Calculated properties

| Crystal | Symmetry | Case | Functional | Remark | Result |
|---|---|---|---|---|---|
| Bi₂Al₂Sr | #166 | - | HSE06+D3 | - | formation energy -0.33 eV/atom |
| Pb₂SrRaO₆ | #26 | - | r²SCAN | - | electron mass (along c) 0.50 m_e; electron mass (along a) 0.59 m_e; electron mass (along b) 0.76 m_e |
| Au7In6Sb2 | P-3m1 | (10-10) surface, 7.9 Å film | HISS | - | density of states within about 0.2 eV of the Fermi level 0.251 states/eV per atom |
| Ag₃MnSc₄ | #123 | - | r²SCAN | - | elastic constant (C11) 105 GPa; elastic constant (C12) 62.4 GPa; elastic constant (C13) 67.2 GPa; elastic constant (C33) 114 GPa; elastic constant (C44) 42.0 GPa; elastic constant (C66) 45.1 GPa |
| La₂O₂CN₂ | #164 | - | r²SCAN | - | mean phonon frequency (La) 142 cm-1; mean phonon frequency (C) 840 cm-1; mean phonon frequency (O) 364 cm-1; mean phonon frequency (N) 532 cm-1 |
| Na2IrAgH6 | P-3m1 | - | HSE | - | computed band gap 3.28 eV |
| stannite-type CuMn2InSe4 | I-42m | +1% uniaxial strain along [110], other dimensions held | r²SCAN | doubtful | hole mass (harmonic mean over directions) 0.738 m_e |
| pyrochlore Tc₂Dy₂O₇ | - | - | HSE | 4f levels left out | computed band gap 2.87 eV |